Simulation summary

Task: estimate the r2SCAN+rVV10 with HSE06 band edges result for a film of hexagonal MoS₂(0001) on tetragonal AgAlS₂(101).
Answer: valence-band edge of MoS₂ above that of AgAlS₂ 0.474 eV and conduction-band edge of MoS₂ above that of AgAlS₂ -1.27 eV

Task: estimate the r2SCAN+rVV10 with HSE06 band edges result for P21/c BaO2H2(001) on P63mc PbI2(0001) [4H polytype], fit 2.
Answer: valence-band edge of BaO₂H₂ above that of PbI₂ 0.587 eV and conduction-band edge of BaO₂H₂ above that of PbI₂ 4.87 eV

Q: What does r2SCAN+rVV10 with HSE06 band edges give for a film of cubic KBr(100) on antifluorite Na₂Te(111)?
A: The valence-band edge of KBr above that of Na₂Te is -2.18 eV and the conduction-band edge of KBr above that of Na₂Te is 0.619 eV.

Q: What does r2SCAN+rVV10 with dielectric-dependent hybrid r2SCAN band edges give for a film of tetragonal CuAlSe₂(101) on tetragonal CuInS₂(101), coincidence cell 3 (remark: this method missed its lab check)?
A: The valence-band edge of CuAlSe₂ above that of CuInS₂ is -0.44 eV and the conduction-band edge of CuAlSe₂ above that of CuInS₂ is 0.97 eV.

Q: What does r2SCAN+rVV10 with HSE06 band edges give for F-43m BeTe(110) on I-42d ZnSnP2(110) (remark: not checked against measurements)?
A: The valence-band edge of BeTe above that of ZnSnP₂ is 0.11 eV and the conduction-band edge of BeTe above that of ZnSnP₂ is 0.77 eV.

Task: estimate the r2SCAN+rVV10 with HSE06 band edges result for R-3m Sb2Te3(0001) on P-3m1 HfS2(0001).
Answer: valence-band edge of Sb₂Te₃ above that of HfS₂ 1.51 eV and conduction-band edge of Sb₂Te₃ above that of HfS₂ -0.122 eV

Q: What does r2SCAN+rVV10 with HSE06 band edges give for a film of rhombohedral KPrO₂(0001) on trigonal ZrS₂(0001) (remark: 4f levels left out)?
A: The valence-band edge of KPrO₂ above that of ZrS₂ is 0.69 eV and the conduction-band edge of KPrO₂ above that of ZrS₂ is 4.04 eV.

Task: estimate the r2SCAN+rVV10 with HSE06 band edges result for P4/nmm BiOF(001) on Fm-3m NaI(110).
Answer: valence-band edge of BiOF above that of NaI -1.54 eV

Q: What does r2SCAN+rVV10 with HSE06 band edges give for a film of orthorhombic HfGeTe₄(010) on rhombohedral Th₃N₄(011̄5)?
A: The valence-band edge of HfGeTe₄ above that of Th₃N₄ is -0.0146 eV and the conduction-band edge of HfGeTe₄ above that of Th₃N₄ is -1.60 eV.

Q: What does r2SCAN+rVV10 with HSE06 band edges give for a film of orthorhombic MgTe₂O₅(001) on antiperovskite Sr₃BiN(110)?
A: The valence-band edge of MgTe₂O₅ above that of Sr₃BiN is -2.34 eV and the conduction-band edge of MgTe₂O₅ above that of Sr₃BiN is 0.21 eV.

Task: estimate the r2SCAN+rVV10 with HSE06 band edges result for Pm-3m BaZrO3(100) on P4/nmm BaHfN2(001).
Answer: valence-band edge of BaZrO₃ above that of BaHfN₂ -1.55 eV and conduction-band edge of BaZrO₃ above that of BaHfN₂ 0.98 eV

Task: estimate the r2SCAN+rVV10 with HSE06 band edges result for Fm-3m CeO2(111) on Fm-3m BaF2(111).
Answer: valence-band edge of CeO₂ above that of BaF₂ 2.39 eV and conduction-band edge of CeO₂ above that of BaF₂ -2.97 eV